{"compound": "L12 FePd3", "method": "r²SCAN+rVV10", "volume of the unit cell (4 atoms) [Å³]": 57.04}
{"compound": "Ta2Ti5WMo4", "space_group": "I4/mmm", "method": "r²SCAN", "cell volume V [Å³]": 390.7, "number of formula units Z": 2}
{"compound": "Gd8Nb7O28(PO4)", "space_group": "C2", "method": "r²SCAN", "unit cell volume (Z = 2) [Å³]": 1212}
{"compound": "W2MoGe2Si4", "space_group": "C2/m", "method": "r²SCAN", "volume of the unit cell [Å³]": 251.3, "number of formula units Z": 2}
{"compound": "MgSc7Rh2Ag6", "space_group": "I4mm", "method": "PET-MAD-S 1.6 (machine-learned potential)", "unit cell volume (Z = 2) [Å³]": 602.8, "volume per atom [Å³]": 18.84}
{"compound": "Hf2Ag", "space_group": "I4/mmm", "method": "CHGNet 0.3.0 (machine-learned potential)", "remark": "doubtful: it relaxed to a cell whose proportions differ from the given one's by over 8%", "cell volume [Å³]": 123.2, "number of atoms in the cell": 6}
{"compound": "KGdSe2", "space_group": "R-3m", "method": "r²SCAN+rVV10", "conventional cell volume (hexagonal axes, Z = 3) [Å³]": 349.3}
{"compound": "CsRbH2", "space_group": "P4/mmm", "method": "PBE+D4", "unit cell volume [Å³]": 117.2, "number of formula units Z": 1, "volume per atom [Å³]": 29.30}
{"compound": "TaVO5", "space_group": "I4mm", "method": "PBEsol+U", "volume of the unit cell (Z = 2) [Å³]": 237.8}
{"compound": "PdICl", "space_group": "R-3", "method": "r²SCAN+rVV10", "volume of the unit cell (hexagonal axes) [Å³]": 1472, "number of atoms in the cell": 54, "volume per atom [Å³]": 27.25}
{"compound": "CaRhAl", "space_group": "P-62m", "method": "HISS", "cell volume (Z = 3) [Å³]": 170.1}
{"compound": "Ba2InOsO6", "space_group": "Fm-3m", "method": "r²SCAN", "conventional cell volume (40 atoms) [Å³]": 558.8}
{"compound": "Tl7MoP8O16F16", "space_group": "C2/m", "method": "r²SCAN+rVV10", "unit-cell volume [Å³]": 1552, "number of atoms in the cell": 96, "volume per atom [Å³]": 16.17}
{"compound": "CaBi2Ta2O9", "space_group": "I4/mmm", "method": "r²SCAN+rVV10", "cell volume [Å³]": 366.8, "number of atoms in the cell": 28, "volume per atom [Å³]": 13.10}
{"compound": "PtPb4", "space_group": "Ccce", "method": "PET-OMAD-S (machine-learned potential)", "cell volume (20 atoms) [Å³]": 543.3}
{"compound": "Pd2PtAg", "space_group": "Cmmm", "method": "r²SCAN", "unit cell volume [Å³]": 123.5, "number of atoms in the cell": 8, "volume per atom [Å³]": 15.44}
{"compound": "NbRuAl", "space_group": "P-6m2", "method": "SCAN", "cell volume (3 atoms) [Å³]": 46.18, "volume per atom [Å³]": 15.39}
{"compound": "LiAgSc2Se4", "space_group": "I-4", "method": "r²SCAN", "cell volume V [Å³]": 431.8, "number of atoms in the cell": 16}
{"compound": "Ni2Mo3O8", "space_group": "P63mc", "method": "HSE", "cell volume V [Å³]": 281.1, "number of formula units Z": 2}
{"compound": "RbMnPuSe3", "space_group": "P21/m", "method": "r²SCAN+rVV10", "cell volume V [Å³]": 369.0, "number of formula units Z": 2}
{"compound": "Ni5IrGe3", "space_group": "Amm2", "method": "GGA-PBEsol", "volume of the unit cell (18 atoms) [Å³]": 215.9}
{"compound": "silver monoxide", "space_group": "P42/mmc", "method": "MACE-MPA-0 (machine-learned potential)", "unit cell volume (4 atoms) [Å³]": 59.74}
{"compound": "Pd7CuSb2", "space_group": "I4/mmm", "method": "r²SCAN", "conventional cell volume (20 atoms) [Å³]": 343.4}
{"compound": "MgPt4Ni2Pd2", "space_group": "Imm2", "method": "PET-OMat-S (machine-learned potential)", "unit cell volume (18 atoms) [Å³]": 261.6, "volume per atom [Å³]": 14.53}
{"compound": "LiZrPtGa", "space_group": "F-43m", "method": "GGA-PBEsol", "conventional cell volume [Å³]": 246.7, "number of formula units Z": 4}
{"compound": "CsRbSn2O3", "space_group": "R-3m", "method": "DFT-LDA", "unit cell volume (hexagonal axes) [Å³]": 492.2, "number of formula units Z": 3}
{"compound": "Zn4SSe2Te", "space_group": "P3m1", "method": "GGA-PBE", "cell volume V [Å³]": 195.0, "number of atoms in the cell": 8}
{"compound": "PtNi", "space_group": "P4/nmm", "method": "PET-OMat-S (machine-learned potential)", "unit cell volume [Å³]": 53.15, "number of atoms in the cell": 4, "volume per atom [Å³]": 13.29}
{"compound": "PbLa3Pd3AuO10", "space_group": "Pm", "method": "r²SCAN", "conventional cell volume (Z = 1) [Å³]": 260.3}
{"compound": "CaAu2O4", "space_group": "I41/a", "method": "r²SCAN", "cell volume [Å³]": 364.0, "number of formula units Z": 4, "volume per atom [Å³]": 13.00}
{"compound": "Ba2SrIn2AsP3", "space_group": "Cm", "method": "HSE", "unit-cell volume [Å³]": 516.8, "number of formula units Z": 2}
{"compound": "Mg2CuGa3", "space_group": "P63/mmc", "method": "r²SCAN", "cell volume (12 atoms) [Å³]": 199.8, "volume per atom [Å³]": 16.65}